Calculated properties

Q: What does r2SCAN meta-GGA give for trigonal GdAl2Si2 [No. 164]?
A: The gadolinium electric field gradient (Vzz) is -1.30 ×10²¹ V/m², the gadolinium electric field gradient (EFG) asymmetry parameter is 0.00, the Gd NQCC (absolute value) is 40.0 MHz, the highest nuclear quadrupole resonance frequency of gadolinium is 20.0 MHz, the aluminum electric field gradient (Vzz) is -0.23 ×10²¹ V/m² and the aluminum electric field gradient (EFG) asymmetry parameter is 0.00.

Q: What does r2SCAN meta-GGA give for orthorhombic ZrNb2Ge [No. 63]?
A: The C44 is 70.4 GPa, the C55 is 104 GPa and the C66 is 65.1 GPa.

Task: estimate the HSE06 + SOC result for electrons in monoclinic Ba(BrO3)2·H2O [No. 15].
Answer: (PF/τ)_max (300 K) 13 ×10¹⁰ W/(m K² s), (PF/τ)_max (600 K) 25 ×10¹⁰ W/(m K² s) and (PF/τ)_max (900 K) 32 ×10¹⁰ W/(m K² s)

Task: estimate the HSE06 hybrid DFT result for monoclinic RbGeVTe3 [No. 11].
Answer: computed electronic band gap 0.44 eV

Task: estimate the r²SCAN+rVV10 result for triclinic C12H12CuN2O7S [No. 2].
Answer: electron effective mass m* 49.00 m_e

Task: estimate the HSE06 + SOC result for electrons in Rh3InPbS2 [R-3m].
Answer: thermoelectric power at 900 K and a carrier density of 1e+18 cm⁻³ -15 μV K⁻¹, thermoelectric power at 900 K and a carrier density of 1e+19 cm⁻³ -15 μV K⁻¹, thermoelectric power at 900 K and a carrier density of 1e+20 cm⁻³ -18 μV K⁻¹ and thermoelectric power at 900 K and a carrier density of 1e+21 cm⁻³ -37 μV K⁻¹

Q: What does DFT (PBEsol) give for Cd substituting for Mg (site 2 of 3) in CaMg5Pt6 [Cmmm] (1 in 15)?
A: The near-Fermi-level density of states (DOS, window half-width ≈ 0.4 eV) is 0.245 states/eV per atom.

Q: What does r2SCAN meta-GGA give for tetragonal SrCoIrAs2 [No. 119]?
A: The C11 is 155 GPa, the C12 is 35.8 GPa, the C13 is 58.6 GPa, the C33 is 91.4 GPa, the C44 is 27.2 GPa and the C66 is 32.8 GPa.

Task: estimate the HSE06 hybrid DFT result for Mg on Al's site next to Mg on Al's site in alpha-Al2O3 [R-3c].
Answer: (0/+) CTL above the VBM 0.18 eV, (0/+) CTL below the CBM 7.93 eV, (−/0) CTL above the VBM 0.85 eV, (−/0) CTL below the CBM 7.25 eV, (2−/−) CTL above the VBM 1.31 eV and (2−/−) CTL below the CBM 6.79 eV

Task: estimate the r2SCAN meta-GGA result for the 155Gd Mössbauer spectrum of Gd2Fe12P7 [Pm].
Answer: average isomer shift relative to the SmPd3 source 0.53 mm/s

Q: What does r2SCAN meta-GGA give for the point defect Mn_Al in trigonal Co2AlSi2 [No. 164] (1 in 6)?
A: The near-Fermi-level density of states (DOS, window half-width ≈ 0.4 eV) is 0.341 states/eV per atom, the spin polarisation in the vicinity of the Fermi level is -2.67 %, the total spin moment ms of the cell is 3.968 μ_B and the maximum spin magnetic moment on a single atom is 3.380 μ_B.

Q: What does r²SCAN + SOC give for tetragonal Cu2ZnTiS4 [No. 121] (remark: The undoped crystal's own electrons and holes change the coefficient by 10 μV/K or more up to 10¹⁸ per cm³ at 600 K and up to 10¹⁹ at 900 K, and the second set's often at heavier doping and lower temperature too. Those values, of which some even have their sign reversed, hang on the gap, and on giving electrons and holes the same relaxation time. r2SCAN usually makes a gap too narrow. HSE06 gives these bands a gap of 1.64 eV)?
A: The S_undoped(600 K) with DOS scattering is -574 μV K⁻¹ and the S_undoped(900 K) with DOS scattering is -389 μV K⁻¹.